Calculated properties

[DFT (r2SCAN)] Zn2SnSiBiAs3 (P1, #1): volume = 25.4 Å³/atom
[r2SCAN + SOC] BiTeCl (P63mc) (remark: The undoped crystal's own electrons and holes change the coefficient by 10 μV/K or more up to 10¹⁸ per cm³ at 600 K and up to 10¹⁹ at 900 K, and the second set's often at heavier doping and lower temperature too. Those values, of which some even have their sign reversed, hang on the gap, and on giving electrons and holes the same relaxation time. r2SCAN usually makes a gap too narrow. HSE06 gives these bands a gap of 0.78 eV): undoped Seebeck coefficient (a, 300 K) = -522 μV/K, undoped Seebeck coefficient (a, 600 K) = -358 μV/K, undoped Seebeck coefficient (a, 900 K) = -280 μV/K, undoped Seebeck coefficient (c, 300 K) = 338 μV/K, undoped Seebeck coefficient (c, 600 K) = 258 μV/K, undoped Seebeck coefficient (c, 900 K) = 224 μV/K
[HSE06 + SOC] InTiF5 (indium titanium fluoride) (Immm, #71), p-type carriers: Seebeck coefficient at 300 K (doping 1e+18 per cm³) = 571 μV/K, Seebeck coefficient at 300 K (doping 1e+19 per cm³) = 374 μV/K, Seebeck coefficient at 300 K (doping 1e+20 per cm³) = 190 μV/K, Seebeck coefficient at 300 K (doping 1e+21 per cm³) = 61 μV/K
[rev-vdW-DF2] Ta3Te2 (tantalum telluride) (I4/mmm, #139): volume = 22.4 Å³/atom
[DFT (r2SCAN)] MgTe2O5 (Pbcn, #60): rms displacement at 298 K (Mg, a) = 0.089 Å, rms displacement at 298 K (Mg, b) = 0.086 Å, rms displacement at 298 K (Mg, c) = 0.084 Å, rms displacement at 298 K (Te, a) = 0.075 Å, rms displacement at 298 K (Te, b) = 0.079 Å, rms displacement at 298 K (Te, c) = 0.086 Å
[DFT (r2SCAN)] La2Ir3PtSi4 (P-4m2): unscreened plasma energy of free electrons = 3.92 eV, least unscreened plasma energy over polarisations = 1.97 eV, lowest plasmon = 16.34 eV, plasmonic quality −ε1/ε2 at 633 nm = 0.34, sunlight absorbed by an opaque piece = 44 %, daylight through a 10 nm film = 38 %
[DFT (r2SCAN)] Ti3MoMn4 intermetallic (P4/mmm, #123): nearest neighbours (Mo–Mn) = 2.55 Å, nearest neighbours (Ti–Mn) = 2.59 Å
[r2SCAN+rVV10] Pm-3m ErMg(110) on Pnma Ca2Ge(011) (remark: this method failed a lab check: work of separation): work of separation = 1.41 J/m²
[DFT (r2SCAN)] Sr6N3ClF2 (P-3m1, #164): energy above hull = 3 meV/atom, cohesive energy = 4.29 eV/atom, density = 4.40 g/cm³
[DFT (r2SCAN)] iron trigallide (FeGa3) (P42/mnm, #136), (111) slab, top layer half a plane of Ga, then Ga: surface energy = 1.41 J/m2
[r2SCAN+rVV10] In3Bi (P4/mmm): reflectance (450 nm) = 79 %, reflectance (550 nm) = 77 %, reflectance (633 nm) = 82 %, reflectance (650 nm) = 83 %
[DFT (r2SCAN)] Sr3FeN3 (strontium iron nitride) (Cmcm, #63): vibrational free energy (50 K) = 48 meV/atom, vibrational free energy (100 K) = 46 meV/atom, vibrational free energy (200 K) = 31 meV/atom, vibrational free energy (298 K) = 8 meV/atom, vibrational free energy (600 K) = -103 meV/atom, vibrational free energy (1000 K) = -307 meV/atom
[DFT (r2SCAN)] Sr3Ca4Mg intermetallic (P4/mmm, #123): states at the Fermi level per eV per atom of its element (Sr 4d) = 1.07, states at the Fermi level per eV per atom of its element (Ca 3d) = 0.76
[r2SCAN+rVV10] MgCu2SiTe4 (I-42m, #121), (101) slab, top layer half a plane of Mg, then Te: mean surface energy = 0.53 J/m², filled surface states above valence top = 0.24 eV, mean tensile surface stress averaged over directions = -0.2 N/m
[DFT (r2SCAN)] BaSr2MgSi2O8 (P-3m1), at 600 K: lattice thermal conductivity = 1.6 W/(m K), isotopically pure lattice thermal conductivity = 1.6 W/(m K), lattice thermal conductivity in 100 nm grains = 1.5 W/(m K), lattice thermal diffusivity = 0.55 mm²/s, isochoric heat capacity = 2.86 MJ/(m³ K), heat capacity weighted anharmonic linewidth percent of frequency = 6.7
[PET-OMat-S+D3(BJ) (machine-learned potential)] RhTeBr (C2/m): formation energy = -0.55 eV/atom
[r2SCAN+D3(BJ)] C5H3ClN2O2 (P1), at 2 GPa: lowest optical phonon at the zone centre (negative if imaginary) = 71.79 cm⁻¹
[r2SCAN+rVV10] BaSrAu2Sb2 (P-3m1) (remark: metallic, and in good metals electrons carry most of the heat): bulk over shear modulus = 1.69, longitudinal sound speed = 3.47 km/s, transverse sound speed = 2.00 km/s, mean sound speed = 2.22 km/s, Debye temperature = 215 K, minimum lattice thermal conductivity = 0.44 W/(m K)
[DFT (r2SCAN)] BaNiSi2 (Pmmn), (001) surface, ending in Ba over 2 Si: outer atoms move out from slab middle (Ba) = -0.11 Å
[r2SCAN+U] VOHF (P212121, #19): mean Bader basin volume (V) = 10.3 Å³, mean Bader basin volume (O) = 13.7 Å³, mean Bader basin volume (H) = 1.7 Å³, mean Bader basin volume (F) = 12.4 Å³
[DFT (r2SCAN)] La4Rh7P6 (Im-3m): magnetisation = 0.016 T, spin polarisation at Fermi level = 12 %
[r2SCAN+rVV10] CuHgUI6 (copper mercury uranium iodide) (C2, #5): field gradient Vzz (Cu) = -3.66 ×10²¹ V/m², field gradient's asymmetry (Cu) = 0.56, quadrupole coupling size (Cu) = 19.5 MHz, highest NQR line (Cu) = 10.2 MHz
[r2SCAN+rVV10] Zn3Bi intermetallic (P-3, #147): volume = 20.9 Å³/atom
[r2SCAN+U] CoBaSbO5 (C2/c, #15): calculated least direct gap = 1.62 eV, calculated band gap with spin-orbit coupling = 1.54 eV
[r2SCAN+rVV10] AgIn0.1Al0.9Te2 (I-42d), random alloy: mean nearest neighbour distances (In–Te) = 2.79 Å, mean nearest neighbour distances (Al–Te) = 2.63 Å
[MACE-MPA-0 (machine-learned potential)] Pd4Cu intermetallic (I4/m, #87): volume = 14.9 Å³/atom
[r2SCAN with HSE06 band edges] CuBaSi2P3 (P21/m, #11), interstitial hydrogen atom, under the most favorable growth conditions for the defect (remark: further charges may be stable): formation energy with Fermi level in mid gap = 1.45 eV
[DFT (r2SCAN)] Ta2FePtSn2 (I-42d): hole mass (in the ab plane) = 1.1 m_e, hole mass (along c) = 12 m_e
[r2SCAN+rVV10 with HSE06 band edges] cubic BeS(110)/TiO2(100) (P42/mnm) junction: valence offset (film less substrate) = 1.59 eV, conduction offset (film less substrate) = 2.29 eV
[r2SCAN+rVV10 shifted to the HSE06 gap] BiAsSe3 (R3m, #160): calculated onset above band gap = 0.17 eV, onset of direct absorption at 10 per μm = 1.57 eV, direct absorption at 589 nm = 39 per μm, efficiency of an ideal solar cell 0.5 μm thick by direct absorption = 23.1 %
[DFT (r2SCAN)] Fr2KGdF6 (P-1): energy above hull = 0.0 meV/atom, density = 5.72 g/cm³, formation energy with spin-orbit coupling = -3.518 eV/atom
[PET-OMat-S (machine-learned potential)] ordered Mg0.75Zn0.25Se (P-43m, #215): transverse speed of sound in a polycrystal = 2.265 km/s, elastic Debye temperature = 254.7 K